Computed values

Compound  Space group  Functional  Result
K₂PdSe₁₀  Pbam  optB88-vdW  cell volume V 1522 Å³; number of formula units Z 4
Sr3CaFe2Re2O11  P4/mmm  r2SCAN+U  cell volume (Z = 1) 234.8 Å³; volume per atom 12.36 Å³
LiVMo₃O₁₂  P1  r2SCAN+rVV10  unit cell volume 199.1 Å³; number of atoms in the cell 17
SnPtS₂Se₂  P2/m  optB88-vdW  volume of the unit cell (Z = 1) 139.8 Å³
ZrV₂C₃  I4/mmm  DFT-PBEsol  volume of the unit cell 122.1 Å³; number of atoms in the cell 12
Mg3ZnO4  Pm-3m  DFT (r2SCAN)  cell volume V 75.53 Å³; number of formula units Z 1
AcCoO₃  Pm-3m  r2SCAN+U  unit cell volume (5 atoms) 60.40 Å³
Ca4Cu4SbAs3  I4mm  DFT (LDA)  unit cell volume (24 atoms) 455.3 Å³
MgYPd₅AsP  P4mm  DFT (r2SCAN)  volume of the unit cell (9 atoms) 147.3 Å³
tetragonal MoGe₂  -  r2SCAN+rVV10  unit cell volume 89.52 Å³; number of atoms in the cell 6; volume per atom 14.92 Å³
Co₂NiCu  Pmm2  MACE-MPA-0 (machine-learned potential)  unit cell volume 44.61 Å³; number of formula units Z 1
Nd3AgSiS7  P63  DFT (r2SCAN)  unit cell volume 531.4 Å³; number of formula units Z 2; volume per atom 22.14 Å³